Calculated properties

With DFT-HSE06, we obtain for Ca2PdPtAu2Al4 (Amm2) a volume of the conventional unit cell of 395.2 Å³ and a number of formula units Z of 2.

Calculations on hexagonal KZnAs (P-6m2) with r2SCAN+rVV10 yield a volume of the conventional unit cell of 77.58 Å³ and a number of atoms in the cell of 3.

With DFT-r2SCAN, we obtain for tetragonal LaGa3O6 (I4_1/acd) a volume of the conventional unit cell of 1950 Å³, a number of formula units Z of 16 and a volume per atom of 12.19 Å³.

Calculations on 3R-TaS2 with optB88-vdW yield a volume of the conventional unit cell (hexagonal axes) of 177.8 Å³, a number of atoms in the cell of 9 and a volume per atom of 19.76 Å³.

Calculations on rhombohedral MgGa12O19 (R-3) with DFT-r2SCAN yield a volume of the conventional unit cell (hexagonal axes) of 1001 Å³ and a number of formula units Z of 3.

Calculations on triclinic Pb15NbTe24 (P1) with r2SCAN+rVV10 yield a volume of the conventional unit cell (40 atoms) of 1344 Å³ and a volume per atom of 33.61 Å³.

Calculations on cubic BaReO3 (Pm-3m) with DFT-HSE06 yield a volume of the conventional unit cell (Z = 1) of 65.60 Å³.

With optB88-vdW, we obtain for delta-AuSn (P6_3/mmc) a volume of the conventional unit cell (Z = 2) of 95.68 Å³.

With DFT-PBEsol, we obtain for YScIn2N4 (P4mm) a volume of the conventional unit cell of 101.8 Å³ and a number of formula units Z of 1.

With DFT-PBEsol, we obtain for orthorhombic Sc4O (Cmce) a volume of the conventional unit cell of 373.3 Å³ and a number of formula units Z of 4.

With PET-MAD-S 1.6 (machine-learned potential), we obtain for rhombohedral Li2Co3TaO8 (R-3m) a volume of the conventional unit cell (hexagonal axes, 42 atoms) of 404.0 Å³.

Calculations on monoclinic Mo3GeSi5 (Cm) with PET-OMat-S (machine-learned potential) yield a volume of the conventional unit cell (18 atoms) of 249.3 Å³.

Calculations on MoRe8 (I4/mmm) with DFT-r2SCAN yield a volume of the conventional unit cell (18 atoms) of 268.4 Å³.

Calculations on monoclinic NaLiZnSnSe4 (Pc) with PBEsol+D3(BJ) yield a volume of the conventional unit cell (16 atoms) of 410.4 Å³ and a volume per atom of 25.65 Å³.

Calculations on monoclinic MgZnO2 (C2) with SevenNet-l3i5 (machine-learned potential) yield a volume of the conventional unit cell (32 atoms) of 317.7 Å³ and a volume per atom of 9.928 Å³.

Calculations on w-BN (P63mc) with DFT-PBE yield a volume of the conventional unit cell of 23.84 Å³ and a number of atoms in the cell of 4.

Calculations on tetragonal PbF2 (P4/nmm) with PBE0 yield a volume of the conventional unit cell of 95.34 Å³, a number of formula units Z of 2 and a volume per atom of 15.89 Å³.

With DFT-r2SCAN, we obtain for rhombohedral Ba2TiO3(TeO3) (R3) a volume of the conventional unit cell (hexagonal axes) of 455.7 Å³ and a number of formula units Z of 3.

With MACE-MPA-0 (machine-learned potential), we obtain for orthorhombic CoNi3Si8 (Cmmm) a volume of the conventional unit cell of 318.5 Å³ and a number of atoms in the cell of 24.

Calculations on orthorhombic Cu2GeS2Se (Imm2) with PET-MAD-S 1.6 (machine-learned potential) yield a volume of the conventional unit cell (Z = 2) of 232.5 Å³.

With DFT-r2SCAN, we obtain for rhombohedral Ti2Nb5 (R-3m) a volume of the conventional unit cell (hexagonal axes) of 372.1 Å³, a number of atoms in the cell of 21 and a volume per atom of 17.72 Å³.

Calculations on SrLaMnWO6 (I-4) with r2SCAN+U yield a volume of the conventional unit cell of 263.0 Å³, a number of atoms in the cell of 20 and a volume per atom of 13.15 Å³.

Calculations on trigonal CsYTe2 (P-3m1) with PET-OMat-S (machine-learned potential) yield a volume of the conventional unit cell (4 atoms) of 162.0 Å³.

With DFT-PBE, we obtain for FeF2 (P31m) a volume of the conventional unit cell of 132.2 Å³, a number of formula units Z of 3 and a volume per atom of 14.69 Å³.

With Stillinger-Weber (force field), we obtain for orthorhombic CdZn3S2Te2 (Cmm2) a volume of the conventional unit cell of 405.1 Å³ and a number of formula units Z of 2.

Calculations on tetragonal TaNbSi2As2 (P4mm) with DFT-HSE06 yield a volume of the conventional unit cell of 95.63 Å³ and a number of formula units Z of 1.

With DFT-r2SCAN, we obtain for Tl2BeF4 (Pnma) a volume of the conventional unit cell of 457.8 Å³ and a number of atoms in the cell of 28.

With DFT-r2SCAN, we obtain for monoclinic Sr12Ti10GeSiO36 (P2/m) a volume of the conventional unit cell (60 atoms) of 699.0 Å³ and a volume per atom of 11.65 Å³.

Calculations on In2Ga2SSe3 (P3m1) with PET-OMat-S+D3(BJ) (machine-learned potential) yield a volume of the conventional unit cell (8 atoms) of 208.9 Å³.

Calculations on body-centered cubic Ta with vdW-DF2 yield a volume of the conventional unit cell (2 atoms) of 38.16 Å³ and a volume per atom of 19.08 Å³.

Calculations on tetragonal LaLuAl2O6 (P4/mmm) with RPBE yield a volume of the conventional unit cell of 107.5 Å³ and a number of atoms in the cell of 10.

With DFT-r2SCAN, we obtain for trigonal TaNbSi2C4 (P3m1) a volume of the conventional unit cell of 98.34 Å³ and a number of atoms in the cell of 8.